| compound | space group | method | result |
|---|---|---|---|
| Ge₃Sn | P3m1 | PBE | cell volume V (4 atoms) 107.5 Å³ |
| Cd₂PbZnSTe₃ | Amm2 | r²SCANh+SOC | cell volume V 484.2 Å³; number of formula units Z 2 |
| PoGa₂S₄ | I4/m | r2SCAN | cell volume V 348.4 Å³; number of atoms in the cell 14; volume per atom 24.88 Å³ |
| Ce2Pt8B | Amm2 | r2SCAN | cell volume V 387.4 Å³; number of atoms in the cell 22; volume per atom 17.61 Å³ |
| SnGe2Si5 | I-42m | GFN1-xTB (tight binding) | cell volume V 377.2 Å³; number of atoms in the cell 16; volume per atom 23.57 Å³ |
| CdTiO₂Se | P4/mmm | MACE-MPA-0 (machine-learned potential) | cell volume V (5 atoms) 79.88 Å³ |
| NbCo3Si4 | R3 | BLYP | cell volume V (hexagonal axes, Z = 3) 321.4 Å³ |
| C15b GdMgNi₄ | - | r2SCAN | cell volume V (24 atoms) 337.9 Å³ |
| CuBaH₃ | Pm3̄m | PET-OMat-S (machine-learned potential) | cell volume V 60.97 Å³; number of atoms in the cell 5 |
| GaAs | P4₂/mnm | r²SCAN+D4 | cell volume V (8 atoms) 189.9 Å³; volume per atom 23.74 Å³ |
| Zr₃ZnC | Pm3̄m | HSE03 | cell volume V (5 atoms) 91.30 Å³; volume per atom 18.26 Å³ |
| α-SnO | P4/nmm | PBEsol | cell volume V 68.76 Å³; number of atoms in the cell 4; volume per atom 17.19 Å³ |